Computed values

r2SCAN+rVV10 shifted to the HSE06 gap gives CsAg₂InBr₆ (R3) a calculated optical absorption onset relative to Eg of 0.64 eV, a photon energy at which the direct absorption coefficient reaches 10 μm⁻¹ of 3.60 eV, a direct absorption coefficient at 589 nm of 0.00 per μm and a photovoltaic efficiency limit of a 0.5 μm film from direct optical transitions of 6.6 %.

a learned potential gives amorphous Si95Al5 oxide a volumetric mass density of 2.218 g/cm3, an atomic number density ρ0 of 66.642 atoms/nm³ and an average cation CN of 3.993.